Simulation summary

With DFT (r2SCAN), we obtain for CoIr4Ga5 (space group P4/mmm) an electron occupation of the 3d subshell per cobalt atom of 8.0, a barycentre of the filled part of the Co 3d band referenced to the Fermi energy of -2.04 eV, an electron occupation of the 5d subshell per iridium atom of 8.1, a barycentre of the filled part of the Ir 5d band referenced to the Fermi energy of -3.60 eV, an electron occupation of the 4s subshell per gallium atom of 1.0 and a barycentre of the filled part of the Ga 4s band referenced to the Fermi energy of -8.53 eV. Calculations on intermetallic PdPt$_{2}$Ga$_{2}$ (space group C2/m) with DFT (r2SCAN) yield an electric field gradient V$_{zz}$ at Pd of 4.66 ×10²¹ V/m², a modulus of the palladium nuclear quadrupole coupling e²Qq/h of 74.4 MHz, a position of the highest-frequency peak in the palladium NQR spectrum of 22.2 MHz, an electric field gradient V$_{zz}$ at Ga of -4.59 ×10²¹ V/m² and a η$_{Q}$(Ga) of 0.82. With DFT (r2SCAN), we obtain for CsVOF4 (space group Pnma) a calculated smallest direct band-gap energy E$_{g}$,dir of 3.92 eV. Calculations on a neutral Li interstitial in RaCo2F6 (space group P-31m) (27-atom cell, from the pure elements) with DFT (PBEsol) yield an E$_{f}$ of -1.3 eV. Calculations on lanthanum dimolybdate (La$_{2}$Mo$_{2}$O$_{9}$) (space group P1) with DFT (r2SCAN) yield a shear modulus μ of 35.8 GPa, a Young's modulus of elasticity of 94.1 GPa, a Poisson coefficient of 0.31, a calculated density of 5.49 g/cm3, a B of 82.4 GPa and a universal anisotropy factor A$_{U}$ of 0.49. With DFT (r2SCAN), we obtain for Ti2MnIr (space group P4/mmm) a density of states at the Fermi energy including spin-orbit interaction of 0.16 per eV per atom and an atomisation energy per atom including spin-orbit effects of 5.39 eV/atom. In the lab, SrMoO4 (I41/a) shows a static permittivity of 9.49 (ceramic, microwave frequency). Calculations on tetragonal strontium molybdate(VI) with PBE+U yield a static dielectric constant ε$_{0}$ of 10. With r2SCAN's bands fitted to HSE06's (with spin-orbit coupling), we obtain for BaCa4Se5 (space group R-3m) (temperature: 300, bands: hse06, carriers: holes, doping: 19) an E$_{g}$ used (HSE06+SOC) of 2.53 eV. With DFT (r2SCAN), we obtain for the rubidium yttrium fluoride RbY$_{3}$F$_{10}$ (space group Fm$\bar{3}$m) a frequency of the strongest IR mode of 291 cm-1, an intensity of the strongest IR band of 1173 km/mol, an infrared intensity sum of 4141 km/mol and a highest LO frequency of the IR-active modes of 543 cm-1. Calculations on a film of CaAl$_{4}$O$_{7}$ (100) [C2/c] on Al$_{2}$O$_{3}$ (100) [C2/m] with r2SCAN+rVV10 yield an interface separation energy of 0.793 J m-2, a closest atomic contact across the interface of 1.90 Å and an interface dipole barrier of -0.906 eV. Calculations on the lead bismuth selenide Pb$_{7}$Bi$_{4}$Se$_{13}$ (space group C2/m) with Boltzmann equation in r2SCAN+rVV10 yield a proportion of κ$_{L}$ due to wave-like phonon tunnelling at room temperature (Boltzmann equation, r2SCAN) of 42.00 %, a κ$_{ph}$ anisotropy ratio (max/min, 300 K, r2SCAN-BTE) of 2.59, a κ$_{lat}$ along the lowest-conductivity axis (T = 300 K, BTE, r²SCAN) of 0.36 W m-1 K-1, an average frequency-normalised phonon linewidth at room temperature (Boltzmann transport, r2SCAN) of 6.31 % and an average lattice thermal conductivity at room temperature from the Boltzmann transport equation with r2SCAN of 0.64 W m-1 K-1. Calculations on the scandium rhodium platinum silicide Sc$_{2}$RhPt$_{3}$Si$_{4}$ (space group P$\bar{4}$m2) with DFT (r2SCAN) yield a Re(ε) at 633 nm of 3.7 and an imaginary part of the dielectric constant at a wavelength of 633 nm of 15. Calculations on Ga on Se's site in CaGa2Se4 (space group Fddd) (site 32h at 0.0 0.09 0.25, in the growth that favours it most) with r2SCAN with HSE06 band edges (remark: further charges may be stable) yield a formation energy at the VBM for charge state -3 of 10.52 eV. Calculations on Cd$_{4}$ZnS$_{4}$Se (space group R3m) with MACE-MPA-0 (machine-learned potential) yield a lowest zone-centre optic mode frequency (negative when imaginary) of 26.73 cm-1. With DFT (r2SCAN), we obtain for ordered W$_{0.75}$Mo$_{0.25}$ (space group Fm$\bar{3}$m) a volume of 16 Å3/atom. Calculations on dilithium peroxide (LiO) (space group P4$_{2}$/mnm) ([100] axis strained uniaxially by +1.6%) with hybrid DFT (HSE06) yield a lowest zone-centre optic mode frequency (negative when imaginary) of 136.7 cm-1.